Simulation summary

Task: estimate the HSE06 hybrid DFT result for Rb2CdBr4 (I4/mmm, no. 139) (remark: without LO-TO splitting).
Answer: highest zone-center phonon frequency 148 cm⁻¹

Task: estimate the r2SCAN meta-GGA result for GdOs2CP (Cmcm, no. 63).
Answer: elastic constant (C44) 56.0 GPa, elastic constant (C55) 75.9 GPa and elastic constant (C66) 77.3 GPa

Task: estimate the HSE06 + SOC result for holes in Rb2LiVO4 (Cmc2_1, no. 36) (remark: The holes are so heavy that they may hop rather than move in bands, which the calculation assumes).
Answer: highest power factor over relaxation time (300 K) 12 ×10¹⁰ W/(m K² s), highest power factor over relaxation time (600 K) 15 ×10¹⁰ W/(m K² s) and highest power factor over relaxation time (900 K) 14 ×10¹⁰ W/(m K² s)

Task: estimate the r2SCAN+rVV10 result for GeClF (P1, no. 1).
Answer: nearest neighbours (Ge–F) 1.83 Å and nearest neighbours (Ge–Cl) 2.27 Å

Task: estimate the HSE06 hybrid DFT result for Pt8SeS7 (P1, no. 1).
Answer: volume 17.3 Å³ per atom

Q: What does r2SCAN+U give for K2CoBr2F2 (C2/m, no. 12)?
A: The effective density of valence states at 300 K is 3.1e+20 per cm³, the distance to the next valence band of its spin is 0.45 eV and the distance to the valence top of the other spin is 0.11 eV.

Q: What does r2SCAN meta-GGA give for Nb4Zn5 (I4/mmm, no. 139)?
A: The wavelength (dip in reflectance) is 430 nm and the reflectance (dip in reflectance) is 49 %.

Q: What does r2SCAN meta-GGA give for Sr2Ir5Ge4 (Fmmm, no. 69)?
A: The permittivity at 633 nm (ε1) is -2.6 and the permittivity at 633 nm (ε2) is 14.

Task: estimate the SOGGA11 result for IrAgCu3 (Cm, no. 8) ((001)-plane biaxial strain: +1.2%).
Answer: volume 14.3 Å³ per atom

Task: estimate the r2SCAN meta-GGA result for K2Si2O5 (Cc, no. 9).
Answer: bulk modulus 41 GPa

Q: What does PBEsol + SOC give for ZrPd2Pt5 (I4/mmm, no. 139)?
A: The phonon energy below which half of the resistivity at 77 K lies is 13 meV.

Task: estimate the r2SCAN meta-GGA result for Cs3Ir2H9 (P6_3/mmc, no. 194).
Answer: electron mass (in the ab plane) 4.0 m_e and electron mass (along c) 0.90 m_e

Q: What does r2SCAN meta-GGA give for BaMg3GeN4 (Cm, no. 8) (T = 300 K)?
A: The lattice thermal conductivity is 6.7 W/(m K), the isotopically pure lattice thermal conductivity is 6.9 W/(m K), the lattice thermal conductivity in 100 nm grains is 4.3 W/(m K), the lattice thermal diffusivity is 2.9 mm²/s, the isochoric heat capacity is 2.32 MJ/(m³ K) and the heat capacity weighted anharmonic linewidth percent of frequency is 1.4.

Q: What does r2SCAN meta-GGA give for Sr2ZnReO6 (I4/m, no. 87)?
A: The net magnetic moment is 0.10 μB per atom.

Task: estimate the r2SCAN meta-GGA result for InGeSiP (Pmn2_1, no. 31).
Answer: electronic permittivity by r2SCAN 11.62

Q: What does r2SCAN+rVV10 give for Ca4Bi2S (I4/mmm, no. 139)?
A: The bulk over shear modulus is 1.57, the longitudinal sound speed is 4.08 km/s, the transverse sound speed is 2.39 km/s, the mean sound speed is 2.65 km/s, the Debye temperature is 250 K and the minimum lattice thermal conductivity is 0.49 W/(m K).